[r2SCAN with HSE06 band edges] K3P6N11 (P4132, cubic), point defect Ag_K, on the 4a site, fractional coordinates 0.38, 0.38, 0.38: 0–0 transition energy for hole capture starting from charge state -1 = 3.71 eV, relaxation energy for hole capture in charge state -1 = 1.30 eV, PL peak position for radiative hole capture by the -1 charge state = 2.42 eV, PL FWHM (300 K, hole capture, initial charge -1) = 0.66 eV
[r2SCAN with HSE06 band edges] Y3Cu3Sb4 (I-43d, cubic), point defect Y_Cu (remark: further charges may be stable): 0–0 transition energy for hole capture starting from charge state +1 = 0.48 eV, relaxation energy for hole capture in charge state +1 = 0.08 eV, PL peak position for radiative hole capture by the +1 charge state = 0.40 eV, PL FWHM (300 K, hole capture, initial charge +1) = 0.15 eV
[r2SCAN with HSE06 band edges] Ba2WO3F4 (Cc, monoclinic), point defect V_Ba, on the 4a site, fractional coordinates 0, 0.12, 0: zero-phonon line for electron capture in charge state -1 = 3.45 eV, relaxation energy for electron capture in charge state -1 = 1.64 eV, average phonon energy ⟨ħω⟩ for electron trapping at a defect of charge -1 = 62 meV, Huang–Rhys factor S (lower bound, electron capture, q = -1) = 26.6, classical electron capture barrier for charge state -1 = 0.49 eV, PL peak position for radiative electron capture by the -1 charge state = 1.80 eV
[r2SCAN with HSE06 band edges] SrLaMgTaO6 (Pc, monoclinic), point defect Y_Sr (remark: further charges may be stable): 0–0 transition energy for hole capture starting from charge state 0 = 4.83 eV, relaxation energy for hole capture in charge state 0 = 1.07 eV, average phonon energy ⟨ħω⟩ for hole trapping at a defect of charge 0 = 66 meV, lower bound on the Huang–Rhys factor S for hole capture in charge state 0 = 16.3, classical barrier for nonradiative hole capture in charge state 0 = 3.29 eV, PL peak position for radiative hole capture by the 0 charge state = 3.76 eV
[r2SCAN with HSE06 band edges] MgTiIrAl (F-43m, cubic), point defect B_Al: 0–0 transition energy for hole capture starting from charge state -1 = 1.11 eV, relaxation energy for hole capture in charge state -1 = 0.33 eV, average phonon energy ⟨ħω⟩ for hole trapping at a defect of charge -1 = 19 meV, lower bound on the Huang–Rhys factor S for hole capture in charge state -1 = 17.8, classical barrier for nonradiative hole capture in charge state -1 = 0.46 eV, PL peak position for radiative hole capture by the -1 charge state = 0.78 eV
[r2SCAN+rVV10 with HSE06 band edges] cinnabar (mercury(II) sulfide) (P3221, trigonal), point defect Li_Hg (remark: further charges may be stable): zero-phonon line for electron capture in charge state 0 = 1.80 eV, average phonon energy ⟨ħω⟩ for electron trapping at a defect of charge 0 = 7 meV
[r2SCAN with HSE06 band edges] calcium thiocyanate (C2/c, monoclinic), point defect Eu_Ca: zero-phonon line for electron capture in charge state +1 = 3.46 eV, relaxation energy for electron capture in charge state +1 = 0.39 eV, average phonon energy ⟨ħω⟩ for electron trapping at a defect of charge +1 = 63 meV, Huang–Rhys factor S (lower bound, electron capture, q = +1) = 6.3, classical electron capture barrier for charge state +1 = 6.00 eV, PL peak position for radiative electron capture by the +1 charge state = 3.07 eV
[r2SCAN with HSE06 band edges] gallium monoarsenide, point defect Fe_i: 0–0 transition energy for hole capture starting from charge state 0 = 1.01 eV, relaxation energy for hole capture in charge state 0 = 0.17 eV, average phonon energy ⟨ħω⟩ for hole trapping at a defect of charge 0 = 23 meV, lower bound on the Huang–Rhys factor S for hole capture in charge state 0 = 7.4, classical barrier for nonradiative hole capture in charge state 0 = 1.02 eV, PL peak position for radiative hole capture by the 0 charge state = 0.84 eV